Calculated properties

Compound, Functional, Log10 of the direct electron Auger coefficient Cn [cm⁶/s], Log10 of the direct hole Auger coefficient Cp [cm⁶/s], Height of the lowest X or L valley [eV]
system AlIn3Sb4, VASP (mBJ), -29.28, -29.19, 0.324